Computed values

Task: estimate the r2SCANh result for BaCaLaAlSe5 (space group Fmmm).
Answer: unit cell volume 1929 Å³ and number of atoms in the cell 72

Q: What does DFT (LDA) give for rhombohedral Mg₂AsBr (space group R3m)?
A: The unit cell volume (hexagonal axes, Z = 3) is 338.3 Å³.

Q: What does DFT-r2SCAN give for Ba6ZnSnON (space group P2)?
A: The unit cell volume (20 atoms) is 667.2 Å³ and the volume per atom is 33.36 Å³.

Q: What does r2SCAN+U give for triclinic Mn₃Ti₅O₁₂ (space group P1)?
A: The unit cell volume is 216.2 Å³ and the number of formula units Z is 1.

Q: What does DFT-r2SCAN give for CaCd2 (space group P63/mmc)?
A: The conventional cell volume (12 atoms) is 298.7 Å³.

Q: What does r2SCAN+rVV10 give for monoclinic Bi₂RuO₇ (space group P2₁)?
A: The cell volume V is 291.0 Å³, the number of atoms in the cell is 20 and the volume per atom is 14.55 Å³.

Task: estimate the DFT (LDA) result for AgAu3O2 (space group R-3m).
Answer: cell volume (hexagonal axes) 297.6 Å³ and number of atoms in the cell 18

Q: What does DFT-PBEsol give for tetragonal Sr₂BaBN₃ (space group P4/mmm)?
A: The volume of the unit cell (7 atoms) is 130.4 Å³.

Q: What does r2SCAN+U give for tetragonal Al₂RuO₆ (space group P4₂/mnm)?
A: The volume of the conventional unit cell (18 atoms) is 170.5 Å³.

Task: estimate the DFT-r2SCAN result for PdAu4 (space group Immm).
Answer: cell volume V (10 atoms) 169.7 Å³

Q: What does DFT-r2SCAN give for tetragonal FeNi₂CuN (space group P4/mmm)?
A: The unit cell volume is 52.25 Å³ and the number of formula units Z is 1.

Q: What does EAM (force field) give for orthorhombic NiPt₂Cu₅ (space group Pmmm) (remark: doubtful: it relaxed to a cell whose proportions differ from the given one's by over 8%)?
A: The unit cell volume is 94.24 Å³ and the number of formula units Z is 1.

Task: estimate the DFT-r2SCAN result for orthorhombic Hg₅S₃SeTe (space group Imm2).
Answer: volume of the unit cell 572.1 Å³ and number of atoms in the cell 20

Task: estimate the MACE-MPA-0 (machine-learned potential) result for Sc3InO (space group Pm-3m).
Answer: cell volume 89.78 Å³ and number of atoms in the cell 5

Q: What does DFT-PBEsol give for tetragonal KBaSb (space group P4/nmm)?
A: The conventional cell volume (Z = 2) is 282.9 Å³ and the volume per atom is 47.15 Å³.

Q: What does DFT-r2SCAN give for orthorhombic LaPtIn₂ (space group Cmcm)?
A: The unit cell volume (16 atoms) is 380.6 Å³.

Q: What does DFT-HSE06 give for tetragonal NaBaCdP (space group P4/nmm)?
A: The conventional cell volume is 238.2 Å³ and the number of atoms in the cell is 8.

Task: estimate the SCAN result for Mg4Se3S (space group P-43m).
Answer: unit cell volume (8 atoms) 202.0 Å³

Q: What does r2SCAN+rVV10 give for orthorhombic copper aluminum ditelluride (space group Pmc2₁)?
A: The unit cell volume (Z = 2) is 216.4 Å³.

Task: estimate the PET-OMat-S (machine-learned potential) result for tetragonal Hg₅S₂Se₃ (space group I4̄m2).
Answer: unit cell volume 585.1 Å³ and number of formula units Z 2

Task: estimate the DFT-PBE result for monoclinic Mg₄PdZn (space group C2/m).
Answer: volume of the conventional unit cell 224.3 Å³, number of formula units Z 2 and volume per atom 18.69 Å³

Task: estimate the r2SCANh result for rhombohedral CoBO₃ (space group R3̄c).
Answer: cell volume (hexagonal axes) 231.9 Å³ and number of atoms in the cell 30

Q: What does PBE+D3 give for BaCu2S2 (space group I4/mmm)?
A: The cell volume is 190.4 Å³, the number of formula units Z is 2 and the volume per atom is 19.04 Å³.

Q: What does r2SCAN+U give for K4Cu4OCl10 (space group C2/c)?
A: The cell volume is 1894 Å³, the number of atoms in the cell is 76 and the volume per atom is 24.92 Å³.